{"formula": "Ta7Mo", "case": "(100)-oriented slab, roughly 9 Å in thickness, a {110} face of the cubic parent, outermost molybdenum substituted with chromium", "xc": "DFT-r2SCAN", "DOS within ~0.2 eV of EF [states/eV per atom]": 1.134}
{"formula": "tetragonal Ti2AuAl", "sg": "I4/mmm, no. 139", "case": "using the Hf2AuAl cell parameters", "xc": "r2SCAN+SOC", "DOS within ~0.2 eV of EF [states/eV per atom]": 0.638, "highest spin moment of any atom [μB]": 0.754, "maximum absolute local orbital moment [μB]": 0.012}
{"formula": "TiWSe2Te2", "sg": "P-6m2", "case": "on the lattice of NbWSe2Te2", "xc": "DFT-HSE06", "DOS within ~0.2 eV of EF [states/eV per atom]": 0.193}
{"formula": "Ti4WCo3", "sg": "P4/mmm", "xc": "r2SCAN+rVV10", "DOS within ~0.2 eV of EF [states/eV per atom]": 0.899}
{"formula": "tetragonal Ti4FeAu3", "sg": "P4/mmm, no. 123", "xc": "TM", "DOS within ~0.2 eV of EF [states/eV per atom]": 1.116}
{"formula": "trigonal GeSiCSn", "sg": "P3m1, no. 156", "xc": "PBEsol+SOC", "DOS within ~0.2 eV of EF [states/eV per atom]": 0.064}
{"formula": "hexagonal Ti4GeSiC2", "sg": "P-6m2, no. 187", "xc": "DFT-PBEsol", "DOS within ~0.2 eV of EF [states/eV per atom]": 0.377, "arithmetic mean of the Voigt and Reuss shear moduli [GPa]": 124.5, "Hill-averaged Young's modulus [GPa]": 301.4, "elastic modulus C11 [GPa]": 318.6, "elastic modulus C12 [GPa]": 82.62, "elastic modulus C13 [GPa]": 108.0}
{"formula": "tetragonal V4MnRu", "sg": "P4/mmm, no. 123", "case": "shear strain of +1.5% between the [100] and [001] directions", "xc": "mTASK", "DOS within ~0.2 eV of EF [states/eV per atom]": 0.542}
{"formula": "orthorhombic Nb4Ag", "sg": "Fmmm, no. 69", "xc": "BLYP", "DOS within ~0.2 eV of EF [states/eV per atom]": 0.868}
{"formula": "CsCl-type PdCu", "case": "pressurized to 16 GPa", "xc": "SCAN", "DOS within ~0.2 eV of EF [states/eV per atom]": 0.831, "⟨vF⟩ [10⁵ m/s]": 3.530}
{"formula": "rhombohedral VHfCN", "sg": "R3m, no. 160", "xc": "DFT (LDA)", "DOS within ~0.2 eV of EF [states/eV per atom]": 0.459, "⟨vF⟩ [10⁵ m/s]": 3.948}
{"formula": "monoclinic TiCr5", "sg": "C2/m, no. 12", "xc": "DFT-PBEsol", "DOS within ~0.2 eV of EF [states/eV per atom]": 0.645}
{"formula": "WTi3C4", "sg": "I4/mmm", "xc": "DFT-HSE06", "DOS within ~0.2 eV of EF [states/eV per atom]": 0.219}
{"formula": "hexagonal MoFe7", "sg": "P-6m2, no. 187", "xc": "v2-sregTM", "remark": "doubtful", "DOS within ~0.2 eV of EF [states/eV per atom]": 0.890, "spin polarization around the Fermi energy [%]": -34.00, "highest spin moment of any atom [μB]": 2.067}
{"formula": "tetragonal TaAu6Al", "sg": "P4/mmm, no. 123", "case": "using the TaPt6Al cell parameters", "xc": "r2SCAN+D3(BJ)", "DOS within ~0.2 eV of EF [states/eV per atom]": 0.473}
{"formula": "cubic CrRu3", "sg": "Pm-3m, no. 221", "case": "+2.4% [001] uniaxial strain", "xc": "vdW-DF-cx", "DOS within ~0.2 eV of EF [states/eV per atom]": 1.081, "⟨vF⟩ [10⁵ m/s]": 4.315, "strain energy [meV atom⁻¹]": 6.725, "uniaxial tensile stress (negative in compression) [GPa]": 6.386}
{"formula": "orthorhombic W3Nb", "sg": "Ama2, no. 40", "xc": "TPSS", "remark": "doubtful", "DOS within ~0.2 eV of EF [states/eV per atom]": 0.679}
{"formula": "orthorhombic TaPt2Pd", "sg": "Pmmn, no. 59", "case": "(001) slab, 14.5-Å-thick slab", "xc": "DFT-r2SCAN", "DOS within ~0.2 eV of EF [states/eV per atom]": 0.432}
{"formula": "hexagonal Fe6GaSi", "sg": "P-6m2, no. 187", "xc": "N12", "DOS within ~0.2 eV of EF [states/eV per atom]": 0.834, "spin polarization around the Fermi energy [%]": -7.94, "highest spin moment of any atom [μB]": 2.048}
{"formula": "FeCo4Mn", "sg": "P6/mmm", "xc": "LDA+SOC", "remark": "doubtful", "DOS within ~0.2 eV of EF [states/eV per atom]": 1.321, "highest spin moment of any atom [μB]": 2.450, "maximum absolute local orbital moment [μB]": 0.049}
{"formula": "tetragonal Hf3RuCd2", "sg": "P4/mmm, no. 123", "xc": "r2SCAN+D3(BJ)", "DOS within ~0.2 eV of EF [states/eV per atom]": 0.620}
{"formula": "Sc4PAsBi2", "sg": "P2/m", "xc": "DFT-HSE06", "DOS within ~0.2 eV of EF [states/eV per atom]": 0.150}
{"formula": "tetragonal SrZn3Al", "sg": "I4mm, no. 107", "xc": "DFT (LDA)", "DOS within ~0.2 eV of EF [states/eV per atom]": 0.477}
{"formula": "CoO", "sg": "P42/mmc", "case": "on the lattice of CrO", "xc": "DFT-PBEsol", "DOS within ~0.2 eV of EF [states/eV per atom]": 1.459, "⟨vF⟩ [10⁵ m/s]": 0.919, "spin polarization around the Fermi energy [%]": -84.63}